We ran DFT (r2SCAN) on Sc₃PdCu₈ (R3̄m) and found that its cell volume V (hexagonal axes, Z = 3) is 520.9 Å³. When KPrSiSe₄ (P2₁) is calculated with DFT (r2SCAN), the cell volume (Z = 2) is 412.9 Å³. When Nb2Mo3 (R-3m) is calculated with BLYP, the volume of the unit cell (hexagonal axes, 15 atoms) is 259.5 Å³. We ran DFT (LDA) on Ir₄P₃N₅ (P1) and found that its unit cell volume is 131.7 Å³, its number of atoms in the cell is 12 and its volume per atom is 10.97 Å³. When Ba₂HgGeO₅ (Pmm2) is calculated with DFT (r2SCAN), the cell volume (9 atoms) is 155.7 Å³ and the volume per atom is 17.30 Å³. When FePtCo (P3m1) is calculated with DFT-PBE, the unit cell volume (Z = 1) is 39.51 Å³. We ran DFT (r2SCAN) on Ba₂Pd (P3̄m1) and found that its unit cell volume (Z = 1) is 140.0 Å³. We ran DFT-PBEsol on Ti₂Al₃Si (Pm) and found that its cell volume V is 91.29 Å³, its number of formula units Z is 1 and its volume per atom is 15.21 Å³. When Ba2Pb(OH)6 (R-3) is calculated with r²SCAN+rVV10, the conventional cell volume (hexagonal axes) is 542.2 Å³, the number of atoms in the cell is 45 and the volume per atom is 12.05 Å³. When Li9Mg2CdO3 (P-3m1) is calculated with MACE-MPA-0 (machine-learned potential), the cell volume V is 204.7 Å³ and the number of atoms in the cell is 15. When HfCd₂ (Fd3̄m) is calculated with PET-OMat-S (machine-learned potential), the unit-cell volume is 510.5 Å³, the number of atoms in the cell is 24 and the volume per atom is 21.27 Å³. When Mn₃InC (Pm3̄m) is calculated with DFT-PBEsol, the unit cell volume is 57.50 Å³, the number of atoms in the cell is 5 and the volume per atom is 11.50 Å³. We ran r²SCAN+D3(BJ) on B1 potassium hydride and found that its unit cell volume is 176.0 Å³ and its number of formula units Z is 4. When MgZrPd₂ (Fm3̄m) is calculated with DFT (r2SCAN), the cell volume is 277.0 Å³, the number of atoms in the cell is 16 and the volume per atom is 17.31 Å³. When SrZn (Pnma) is calculated with DFT (r2SCAN), the unit cell volume is 251.3 Å³ and the number of atoms in the cell is 8. We ran DFT-PBE on Pb₂WO₅ (C2/m) and found that its unit-cell volume is 602.6 Å³ and its number of formula units Z is 4. We ran DFT-PBE on Pt₅InSi (P4/mmm) and found that its volume of the unit cell (Z = 1) is 114.0 Å³. We ran PET-OMAD-S (machine-learned potential) on TiNbRu₂ (Fm3̄m) and found that its unit cell volume is 237.5 Å³ and its number of formula units Z is 4. We ran Stillinger-Weber (force field) on zinc blende cadmium sulfide (F4̄3m) and found that its unit cell volume is 198.7 Å³ and its number of formula units Z is 4. When LaNbO₄ (lanthanum niobate) (Cmc2₁) is calculated with DFT (LDA), the unit cell volume is 318.7 Å³ and the number of formula units Z is 4. When Ba₄Zn₄SiGePb₂ (Imm2) is calculated with r²SCAN+rVV10, the unit cell volume is 711.8 Å³ and the number of atoms in the cell is 24. We ran DFT (r2SCAN) on AlS (aluminum monosulfide) (Imm2) and found that its unit cell volume is 187.4 Å³ and its number of atoms in the cell is 8. When Rh₄Sn₇Pb (P4̄3m) is calculated with r²SCAN-L, the volume of the conventional unit cell (12 atoms) is 265.2 Å³ and the volume per atom is 22.10 Å³. We ran r²SCAN+rVV10 on tetragonal thallium perrhenate and found that its unit cell volume (24 atoms) is 420.2 Å³.